Calculated properties

PdSrSb, (11-20) film, ca. 9 Å thick, in the ordered crystal's own setting, outermost Sb sites occupied by P
functional: PBEsol+DMFT
electronic heat capacity coefficient γ: 6.744 mJ/(mol K²)